Calculated properties

crystal & space group & theory & result \\
\hline
AlBNP & Cm & r²SCAN & volume of the unit cell (16 atoms) 192.3 Å³; volume per atom 12.02 Å³ \\
C14H13PS & P21 & r2SCAN+rVV10 & volume of the unit cell (Z = 2) 587.5 Å³ \\
Ba$_2$C$_3$ & Pnnm, orthorhombic & GGA-PBEsol & volume of the unit cell 225.3 Å³; number of formula units Z 2 \\
HfZr$_5$In$_3$N$_3$ & Cm, monoclinic & r2SCAN+rVV10+SOC & volume of the unit cell 412.9 Å³; number of formula units Z 2; volume per atom 17.20 Å³ \\
Cl$_3$F & Cmc2$_1$, orthorhombic & rVV10 & volume of the unit cell (Z = 4) 373.0 Å³; volume per atom 23.31 Å³ \\
Na4MnO2Te2 & P42/mmc & r²SCAN & volume of the unit cell (Z = 2) 486.4 Å³; volume per atom 27.02 Å³ \\
CuVO$_2$ & C2/m, monoclinic & r2SCAN+U & volume of the unit cell (Z = 2) 90.48 Å³ \\
HgAlInS$_2$Te$_2$ & C2, monoclinic & GGA-PBEsol & volume of the unit cell (Z = 2) 398.9 Å³ \\
Zr$_2$SnSe$_6$ & P-3m1, trigonal & HSE06+D3(BJ) & volume of the unit cell (9 atoms) 216.4 Å³ \\
Cr2SnO6 & P42/mnm & r²SCAN & volume of the unit cell 185.4 Å³; number of formula units Z 2 \\
MgScNiCu & F-43m, cubic & LDA & volume of the unit cell (16 atoms) 230.7 Å³ \\
PdIn & Pm-3m & r²SCAN & volume of the unit cell (Z = 1) 34.86 Å³ \\
GdAg$_2$ & I4/mmm, tetragonal & revPBE+D3 & volume of the unit cell (Z = 2) 124.8 Å³ \\
InGaS3 & R3c & PET-MAD-S 1.6 (machine-learned potential) & volume of the unit cell (hexagonal axes) 605.2 Å³; number of atoms in the cell 30 \\
Sr$_7$S$_2$Br$_{10}$ & Pm, monoclinic & r²SCAN & volume of the unit cell (Z = 1) 582.7 Å³ \\
Hg3Bi2S2Cl8 & C2/m & PBE+D3(BJ) & volume of the unit cell (Z = 2) 802.3 Å³ \\